Simulation summary

compound & space group & case & functional & remark & result \\
\hline
Zn$_{2}$TeSe & I$\bar{4}$2d, no. 122 & conduction-band electrons & HSE06+SOC & - & largest ratio of power factor to scattering time at room temperature 1.4 ×10¹⁰ W/(m K² s); largest ratio of power factor to scattering time at 600 K 3.9 ×10¹⁰ W/(m K² s); largest ratio of power factor to scattering time at 900 K 8.3 ×10¹⁰ W/(m K² s) \\
KZnCO$_{3}$F & P$\bar{6}$c2, no. 188 & conduction-band electrons & HSE06+SOC & - & largest ratio of power factor to scattering time at room temperature 3.2 ×10¹⁰ W/(m K² s); largest ratio of power factor to scattering time at 600 K 8.9 ×10¹⁰ W/(m K² s); largest ratio of power factor to scattering time at 900 K 16 ×10¹⁰ W/(m K² s) \\
HoSe$_{2}$ & P4/nmm, no. 129 & conduction-band electrons & r2SCAN+SOC & The undoped crystal's own electrons and holes change the coefficient by 10 μV/K or more up to 10²¹ per cm³ at 300 K, up to 10²¹ at 600 K and up to 10²¹ at 900 K, and the second set's often at heavier doping and lower temperature too. Those values, of which some even have their sign reversed, hang on the overlap, and on giving electrons and holes the same relaxation time. r2SCAN can close a real gap & largest ratio of power factor to scattering time at room temperature 2.4e-05 ×10¹⁰ W/(m K² s) \\
TiSc$_{3}$Ag$_{3}$S$_{8}$ & R$\bar{3}$m, no. 166 & holes in the valence band & r2SCAN+SOC & The undoped crystal's own electrons and holes change the coefficient by 10 μV/K or more up to 10¹⁹ per cm³ at 900 K, and the second set's often at heavier doping and lower temperature too. Those values hang on the gap, and on giving electrons and holes the same relaxation time. r2SCAN usually makes a gap too narrow. HSE06 gives these bands a gap of 1.61 eV & largest ratio of power factor to scattering time at room temperature 30 ×10¹⁰ W/(m K² s); largest ratio of power factor to scattering time at 600 K 56 ×10¹⁰ W/(m K² s); largest ratio of power factor to scattering time at 900 K 75 ×10¹⁰ W/(m K² s) \\
Ca$_{3}$SbAs & Pmmn, no. 59 & conduction-band electrons & r2SCAN+SOC & The undoped crystal's own electrons and holes change the coefficient by 10 μV/K or more up to 10¹⁸ per cm³ at 900 K, and the second set's often at heavier doping and lower temperature too. Those values hang on the gap, and on giving electrons and holes the same relaxation time. r2SCAN usually makes a gap too narrow. HSE06 gives these bands a gap of 1.19 eV & largest ratio of power factor to scattering time at room temperature 15 ×10¹⁰ W/(m K² s); largest ratio of power factor to scattering time at 600 K 36 ×10¹⁰ W/(m K² s); largest ratio of power factor to scattering time at 900 K 52 ×10¹⁰ W/(m K² s) \\
rutile ZnF$_{2}$ & P4$_{2}$/mnm, no. 136 & holes in the valence band & r2SCAN+SOC & - & largest ratio of power factor to scattering time at room temperature 59 ×10¹⁰ W/(m K² s); largest ratio of power factor to scattering time at 600 K 91 ×10¹⁰ W/(m K² s); largest ratio of power factor to scattering time at 900 K 100 ×10¹⁰ W/(m K² s) \\
AuLuGe & P6$_{3}$mc, no. 186 & holes in the valence band & r2SCAN+SOC & The undoped crystal's own electrons and holes change the coefficient by 10 μV/K or more up to 10²⁰ per cm³ at 300 K, up to 10²⁰ at 600 K and up to 10²⁰ at 900 K, and the second set's often at heavier doping and lower temperature too. Those values, of which some even have their sign reversed, hang on the overlap, and on giving electrons and holes the same relaxation time. r2SCAN can close a real gap & largest ratio of power factor to scattering time at room temperature 1.8 ×10¹⁰ W/(m K² s); largest ratio of power factor to scattering time at 600 K 7.2 ×10¹⁰ W/(m K² s); largest ratio of power factor to scattering time at 900 K 15 ×10¹⁰ W/(m K² s) \\
vaterite-type YBO$_{3}$ & C2/c, no. 15 & holes in the valence band & r2SCAN+SOC & - & largest ratio of power factor to scattering time at room temperature 16 ×10¹⁰ W/(m K² s) \\
CsSH & I4/m, no. 87 & holes in the valence band & r2SCAN+SOC & - & largest ratio of power factor to scattering time at room temperature 14 ×10¹⁰ W/(m K² s); largest ratio of power factor to scattering time at 600 K 34 ×10¹⁰ W/(m K² s); largest ratio of power factor to scattering time at 900 K 42 ×10¹⁰ W/(m K² s) \\
MgGeSb2 & I-42d & electrons & HSE06+SOC & - & largest ratio of power factor to scattering time at room temperature 20 ×10¹⁰ W/(m K² s); largest ratio of power factor to scattering time at 600 K 52 ×10¹⁰ W/(m K² s); largest ratio of power factor to scattering time at 900 K 76 ×10¹⁰ W/(m K² s) \\
C10H12CdN4O4 & P-1 & electrons & HSE06+SOC & - & largest ratio of power factor to scattering time at room temperature 5.6 ×10¹⁰ W/(m K² s); largest ratio of power factor to scattering time at 600 K 9.7 ×10¹⁰ W/(m K² s); largest ratio of power factor to scattering time at 900 K 11 ×10¹⁰ W/(m K² s) \\
SnBeP$_{2}$ & I$\bar{4}$2d, no. 122 & conduction-band electrons & HSE06+SOC & - & largest ratio of power factor to scattering time at room temperature 11 ×10¹⁰ W/(m K² s); largest ratio of power factor to scattering time at 600 K 38 ×10¹⁰ W/(m K² s); largest ratio of power factor to scattering time at 900 K 78 ×10¹⁰ W/(m K² s) \\
Li3DySb2 & P-3m1 & electrons & r2SCAN+SOC & The undoped crystal's own electrons and holes change the coefficient by 10 μV/K or more up to 10²⁰ per cm³ at 300 K, up to 10²⁰ at 600 K and up to 10²⁰ at 900 K, and the second set's often at heavier doping and lower temperature too. Those values hang on the overlap, and on giving electrons and holes the same relaxation time. r2SCAN can close a real gap. In the DFT code and without spin-orbit coupling, HSE06 gives these bands a gap of 0.12 eV & largest ratio of power factor to scattering time at room temperature 9.9 ×10¹⁰ W/(m K² s); largest ratio of power factor to scattering time at 600 K 37 ×10¹⁰ W/(m K² s); largest ratio of power factor to scattering time at 900 K 69 ×10¹⁰ W/(m K² s) \\
InSbS$_{4}$ & P2/m, no. 10 & conduction-band electrons & r2SCAN+SOC & The undoped crystal's own electrons and holes change the coefficient by 10 μV/K or more up to 10¹⁸ per cm³ at 600 K and up to 10¹⁹ at 900 K, and the second set's often at heavier doping and lower temperature too. Those values hang on the gap, and on giving electrons and holes the same relaxation time. r2SCAN usually makes a gap too narrow. HSE06 gives these bands a gap of 1.13 eV & largest ratio of power factor to scattering time at room temperature 5.7 ×10¹⁰ W/(m K² s); largest ratio of power factor to scattering time at 600 K 15 ×10¹⁰ W/(m K² s); largest ratio of power factor to scattering time at 900 K 30 ×10¹⁰ W/(m K² s) \\
Ba$_{2}$Ge & Pnma, no. 62 & conduction-band electrons & r2SCAN+SOC & The undoped crystal's own electrons and holes change the coefficient by 10 μV/K or more up to 10¹⁸ per cm³ at 300 K, up to 10¹⁹ at 600 K and up to 10²⁰ at 900 K, and the second set's often at heavier doping and lower temperature too. Those values hang on the gap, and on giving electrons and holes the same relaxation time. r2SCAN usually makes a gap too narrow. HSE06 gives these bands a gap of 0.33 eV & maximum PF/τ at 600 K with a Seebeck coefficient of at least 100 μV/K in magnitude 6.8 ×10¹⁰ W/(m K² s) \\
CdZnSe2 & I-42d & holes & r2SCAN+SOC & - & maximum PF/τ at 600 K with a Seebeck coefficient of at least 100 μV/K in magnitude 25 ×10¹⁰ W/(m K² s) \\